{"compound": "LaRu2AsP", "space_group": "I4mm, no. 107", "method": "rev-vdW-DF2", "unit cell volume (10 atoms) [Å³]": 183.9}
{"compound": "Cu2GaSe2S", "space_group": "Cc, no. 9", "method": "r2SCAN", "unit cell volume [Å³]": 484.6, "number of atoms in the cell": 24, "volume per atom [Å³]": 20.19}